Crystal	Symmetry	System	Functional	Average surface stress (fxx + fyy)/2 (positive in tension) [N/m]
SrMgAu2Ga(001) surface	#119	terminated by a half-occupied layer of Sr, with Au beneath	r2SCAN	-0.1